## VReO6 [P4mm]
r²SCAN results
unit cell volume: 108.6 Å³
number of atoms in the cell: 8
volume per atom: 13.58 Å³

## trigonal Sr3TiAl2O9 [No. 164]
MACE-MPA-0 (machine-learned potential) results
unit cell volume: 174.9 Å³
number of atoms in the cell: 15
volume per atom: 11.66 Å³